{"formula": "monoclinic Y4Au2In5", "sg": "P2/m, monoclinic", "xc": "r2SCAN", "remark": "metallic, and in good metals electrons carry most of the heat", "bulk over shear modulus": 1.97, "longitudinal sound speed [km/s]": 3.77, "transverse sound speed [km/s]": 2.08, "mean sound speed [km/s]": 2.31, "Debye temperature [K]": 236, "minimum lattice thermal conductivity [W/(m K)]": 0.52}
{"formula": "SrCa2BN3", "sg": "P4/mmm", "xc": "HSE06 with spin–orbit coupling", "undoped conductivity over relaxation time (600 K) [×10¹⁸ per Ω m s]": 0.0011, "undoped conductivity over relaxation time (900 K) [×10¹⁸ per Ω m s]": 0.033}
{"formula": "melt-quenched amorphous Hf0.46Al0.29Ta0.25Ox", "xc": "r2SCAN+rVV10", "remark": "a learned potential made the glass", "harmonic heat capacity (100 K) [J/(g K)]": 0.127, "harmonic heat capacity (150 K) [J/(g K)]": 0.193, "harmonic heat capacity (200 K) [J/(g K)]": 0.247, "harmonic heat capacity (250 K) [J/(g K)]": 0.289, "harmonic heat capacity (300 K) [J/(g K)]": 0.321, "harmonic heat capacity (400 K) [J/(g K)]": 0.364}
{"formula": "rhombohedral Sc8N5", "sg": "R-3m, rhombohedral", "xc": "r2SCAN", "bulk modulus [GPa]": 123}
{"formula": "rhombohedral Sc4ZrAl2", "sg": "R-3m, rhombohedral", "xc": "r2SCAN", "net moment [μB per atom]": 0.00}
{"formula": "tetragonal Ta8Au", "sg": "I4/mmm, tetragonal", "xc": "PBEsol", "lowest optical phonon at the zone centre (negative if imaginary) [cm⁻¹]": 83.97}
{"formula": "tetragonal V5W3Pd4", "sg": "I4mm, tetragonal", "case": "I4mm configuration, 50% heteroatomic pairs", "xc": "AM05", "density of states within about 0.4 eV of the Fermi level [states/eV per atom]": 0.825}
{"formula": "monoclinic Y2O(CN2)2", "sg": "C2/c, monoclinic", "case": "absolute temperature 600 K", "xc": "r2SCAN", "median free path (heat carriers) [nm]": 12, "median speed (heat carriers) [km/s]": 3.4, "median lifetime (heat carriers) [ps]": 3.1}
{"formula": "monoclinic Bi4MnS7(010) surface", "sg": "C2/m, monoclinic", "case": "outermost layer Bi4MnS7, subsurface Bi4MnS7", "xc": "r2SCAN", "tensile surface stress averaged over directions [N/m]": 0.2}
{"formula": "Zr3Ti3SiAs2", "sg": "P-62m", "case": "(10-10) surface, 6.0 Å film", "xc": "r2SCAN", "surface energy [J/m²]": 1.96}
{"formula": "InGa3N4", "sg": "P-43m", "case": "N on Ga's site", "xc": "HSE06", "transition level above valence band (+2/0) [eV]": 0.90, "transition level below conduction band (+2/0) [eV]": 1.24, "transition level above valence band (0/-1) [eV]": 1.99, "transition level below conduction band (0/-1) [eV]": 0.15}
{"formula": "monoclinic CoTiSe4", "sg": "P2/m, monoclinic", "xc": "r2SCAN+rVV10", "energy of formation [eV per atom]": -0.74}
{"formula": "tetragonal Cu2InAlSe4", "sg": "I-4, tetragonal", "case": "Si dopant on an Al site", "xc": "r2SCAN with HSE06 band edges", "transition level above valence band (+1/0) [eV]": 1.45, "transition level below conduction band (+1/0) [eV]": 0.01}
{"formula": "monoclinic Ba8Ni6N7", "sg": "C2/c, monoclinic", "xc": "r2SCAN", "electron density of states mass [m_e]": 3.6, "effective density of conduction states at 300 K [per cm³]": 1.7e+20, "distance to the next conduction band of its spin [eV]": 0.00, "distance to the conduction bottom of the other spin [eV]": 0.14, "hole mass [m_e]": 2.1, "hole density of states mass [m_e]": 4.0}
{"formula": "monoclinic lithium boronitride", "sg": "P21/c, monoclinic", "case": "Si dopant on a B site, under the most favorable growth conditions for the defect", "xc": "r2SCAN with HSE06 band edges", "formation energy with Fermi level at valence band top (charge +1) [eV]": 0.25, "formation energy with Fermi level at valence band top (charge 0) [eV]": 3.18, "formation energy with Fermi level at valence band top (charge -1) [eV]": 5.86, "formation energy with Fermi level at valence band top (charge -2) [eV]": 10.50, "formation energy with Fermi level at valence band top (charge -3) [eV]": 15.44}
{"formula": "tetragonal As2O2Se", "sg": "I4/mmm, tetragonal", "xc": "PBEsol", "volume [Å³ per atom]": 13.9}
{"formula": "monoclinic C8H7BrO4", "sg": "P21/c, monoclinic", "xc": "r2SCAN+rVV10", "electron density of states mass [m_e]": 2.6, "effective density of conduction states at 300 K [per cm³]": 1.1e+20, "distance to the next conduction band [eV]": 0.00, "hole mass [m_e]": 5.7, "hole density of states mass [m_e]": 4.7, "effective density of valence states at 300 K [per cm³]": 2.5e+20}
{"formula": "triclinic ZnCrSiO5", "sg": "P-1, triclinic", "xc": "r2SCAN+U", "elastic constant (C45) [GPa]": 15.5, "elastic constant (C46) [GPa]": 15.1, "elastic constant (C56) [GPa]": 8.7}
{"formula": "Al6(BO3)5F3", "sg": "P63/m", "xc": "r2SCAN", "calculated least direct gap [eV]": 7.08}
{"formula": "trigonal CsLiGeF6", "sg": "P312, trigonal", "case": "+3% (0001) biaxial strain, out-of-plane dimension fixed", "xc": "HISS", "lowest optical phonon at the zone centre (negative if imaginary) [cm⁻¹]": 42.65}
{"formula": "ScAlN2", "sg": "P-4m2", "case": "at 1.5 GPa", "xc": "GW (G0W0@PBE)", "calculated smallest direct gap [eV]": 4.192}
{"formula": "AgPt2Cu", "sg": "Pmmm", "xc": "EAM (force field)", "bulk modulus [GPa]": 210}
{"formula": "I-4 ZnGa2Se4(001)/Fd-3m Si(100), lattice match 2", "xc": "r2SCAN+rVV10", "shortest distance across [Å]": 2.33}
{"formula": "CsKCaCl4", "sg": "I4mm", "xc": "r2SCAN+rVV10", "hole mass (in the ab plane) [m_e]": 9.9, "hole mass (along c) [m_e]": 4.4}